First-principles data

1. FeIr3 (Pm-3m), +1.5% biaxial strain in the (111) plane: MACE-MPA-0 (machine-learned potential) strain-induced change in total energy 12.49 meV per atom, mean in-plane stress (negative in compression) 9.112 GPa